Simulation summary

AsMgPSi (Cc), light: lamp, lifetime: 1, gap: HSE06, bands: semilocal by AMSET (on r²SCAN's bands) -> electron mobility μn in the solar cell 394.8 cm²/(V s), hole mobility (μh) of the cell's absorber 277.7 cm²/(V s)
HgZn2In4Se9 (P1) by AMSET (on r²SCAN's bands) -> electron mobility μn in the solar cell 302.1 cm²/(V s), hole mobility (μh) of the cell's absorber 23.9 cm²/(V s)